Calculated properties

Within r2SCAN with hybrid band edges, amorphous In0.6Si0.4O1.7 on GaN (remark: a learned potential made the glass) is found to have a hole barrier of 1.352 eV. Within HSE, MnFeTi(PO₄)₃ in R3c, #161 is found to have a calculated band gap of 3.67 eV. Within HSE06+SOC, n-type carriers in Ca₂ZnF₆ in P2₁/c, #14 is found to have a Seebeck coefficient at 600 K (doping 1e+18 per cm³) of -511 μV/K, a Seebeck coefficient at 600 K (doping 1e+19 per cm³) of -315 μV/K and a Seebeck coefficient at 600 K (doping 1e+20 per cm³) of -136 μV/K. Within SOGGA, Al8Pb in I4/mmm is found to have a calculated band gap of 0.00 eV.